Calculated properties

CaP2O6 [Cc], Mg on Ca's site, site 4a at -0.0 0.43 0.51
functional: r²SCAN with HSE06 band edges
unpaired-spin count for q = +1: 1
unpaired-spin count for q = 0: 0.00
unpaired-spin count for q = -2: 0.00

Ga2 Ge1 Se1 [I-42d], native Ge interstitial
functional: r²SCAN with HSE06 band edges
unpaired-spin count for q = +2: 0.00
unpaired-spin count for q = +1: 1
unpaired-spin count for q = 0: 0.00
unpaired-spin count for q = -2: 0.00

Li1 N3 Si2 [Cmc2$_{1}$], native Si interstitial
functional: r²SCAN with HSE06 band edges
unpaired-spin count for q = -2: 0.00
unpaired-spin count for q = -3: 1

V$_{2}$O$_{5}$ (vanadium pentoxide) [Pnma], Mo incorporated on the vanadium sublattice, Wyckoff position 4c at (0.37, 0.25, 0.02)
functional: r²SCAN+rVV10 with HSE06 band edges
unpaired-spin count for q = +1: 0.00
unpaired-spin count for q = 0: 1

P2 S6 Zn1 [C2/c], Li incorporated on the Zn sublattice
functional: r²SCAN with HSE06 band edges
remark: further charges may be stable
unpaired-spin count for q = 0: 1
unpaired-spin count for q = -1: 0.00

ordered inverse spinel zinc orthotitanate, Nb incorporated on the Ti sublattice
functional: r²SCAN with HSE06 band edges
remark: further charges may be stable
unpaired-spin count for q = +1: 0.00
unpaired-spin count for q = 0: 1

ZnGa$_{2}$Se$_{4}$ (zinc gallium selenide) [P-42m], Zn vacancy
functional: r²SCAN with HSE06 band edges
unpaired-spin count for q = +2: 0.00
unpaired-spin count for q = +1: 1
unpaired-spin count for q = -1: 1
unpaired-spin count for q = -2: 0.00

Ga(IO3)3 [P63], Ga vacancy
functional: r²SCAN with HSE06 band edges
remark: further charges may be stable
unpaired-spin count for q = +1: 2
unpaired-spin count for q = 0: 1
unpaired-spin count for q = -3: 0.00

K2GeF6 [P-3m1], interstitial Ge
functional: r²SCAN with HSE06 band edges
unpaired-spin count for q = +4: 0.00
unpaired-spin count for q = +3: 1
unpaired-spin count for q = +2: 0.00
unpaired-spin count for q = 0: 0.00
unpaired-spin count for q = -1: 1
unpaired-spin count for q = -2: 0.00

GeS2 [I-42d], Sb on Ge's site
functional: r²SCAN with HSE06 band edges
unpaired-spin count for q = +1: 0.00
unpaired-spin count for q = 0: 1
unpaired-spin count for q = -1: 0.00

olivine-type Mg$_{2}$SiS$_{4}$, Si vacancy
functional: r²SCAN with HSE06 band edges
remark: further charges may be stable
unpaired-spin count for q = +2: 0.00
unpaired-spin count for q = +1: 1
unpaired-spin count for q = 0: 0.00
unpaired-spin count for q = -3: 1
unpaired-spin count for q = -4: 0.00

Ba4 Nb2 O12 Te1 [R3m], Te vacancy
functional: r²SCAN with HSE06 band edges
unpaired-spin count for q = -1: 1
unpaired-spin count for q = -2: 0.00
unpaired-spin count for q = -4: 0.00
unpaired-spin count for q = -6: 0.00